formula, space group, functional, result
Ge1 O1 Sc1, "P4/nmm, tetragonal", r²SCAN, conventional cell volume 93.78 Å³; number of atoms in the cell 6; volume per atom 15.63 Å³
TaNb2Si6, C222, MACE-MPA-0 (machine-learned potential), cell volume V (18 atoms) 262.7 Å³